First-principles data

Li₄NBr [No. 166] was studied in DFT-r2SCAN, where its V/N equals 13.5 Å³ per atom.
Within HSE06 + spin-orbit coupling, Mo3Te2S4 [P3m1] is found to have a thermopower S (undoped, T = 300 K) of 4 μV/K, a thermopower S (undoped, T = 600 K) of -2 μV/K and a thermopower S (undoped, T = 900 K) of -10 μV/K.
Pd3Ge4 [R-3m] was studied in DFT-r2SCAN, where its unscreened plasma energy of the conduction electrons equals 6.36 eV, its minimum Drude plasma frequency over polarization directions equals 5.33 eV, its ħω of the lowest plasmon equals 16.80 eV, its quasi-static Q_LSPR (−ε_1/ε_2) at 633 nm equals 0.41, its solar absorptance of an opaque sample equals 32 % and its visible light transmission (VLT) through a 10 nm film equals 24 %.
Ba₂VN₃ (barium vanadium nitride) [No. 64] was studied in DFT-r2SCAN, where its Fröhlich coupling constant α for electrons equals 1.92, its polaron binding energy for electrons equals 85 meV, its electron polaron effective mass equals 1.1 mₑ, its hole–LO-phonon Fröhlich coupling α_h equals 2.64, its hole polaron binding energy equals 118 meV and its effective mass of the hole polaron equals 2.8 mₑ.
Li₄ON₂ [No. 44] was studied in DFT-r2SCAN, where its ω_ln equals 39.9 meV and its λ⟨ω²⟩ (r2SCAN) equals 672 meV².
Zr₆RhCu₅ intermetallic [No. 65] was studied in DFT-r2SCAN, where its C44 equals 43.8 GPa, its C55 equals 45.0 GPa and its C66 equals 25.5 GPa.
Nb₃MoO₈ (niobium molybdenum oxide) [No. 8] was studied in DFT-r2SCAN, where its net spin moment equals 0.19 μB per atom.
Within DFT-r2SCAN, Ti₆FeCo₅ intermetallic [No. 65] is found to have an iron site moment of 1.46 μ_B.
Ca₂YVO₆ (calcium yttrium vanadium oxide) [No. 14] was studied in DFT-r2SCAN, where its E_hull equals 111 meV per atom, its crystal binding energy relative to isolated atoms equals 6.19 eV atom⁻¹ and its volumetric mass density equals 4.28 g/cm³.
Y₇C₃OI₆ [No. 51] was studied in r2SCAN+rVV10, where its nearest-neighbour bond length d(Y–O) equals 2.16 Å, its nearest-neighbour bond length d(Y–C) equals 2.48 Å and its nearest-neighbour bond length d(Y–I) equals 2.98 Å.
Hf3N4 [C2/m] (-1.5% biaxial strain in the (001) plane) was studied in DFT-PBEsol, where its lowest Γ-point phonon frequency excluding acoustic modes (imaginary reported as negative) equals 101.7 1/cm.
Hf₄PdZn intermetallic [No. 65] was studied in DFT-r2SCAN, where its calculated band gap in the presence of spin-orbit coupling equals 0.00 eV.